DFT results

B2CrMg2Rh5 (P4/mbm) by r²SCAN → avg. Bader charge (Mg) 1.63 e, avg. Bader charge (Cr) 0.85 e, avg. Bader charge (Rh) -0.82 e, avg. Bader charge (B) -0.01 e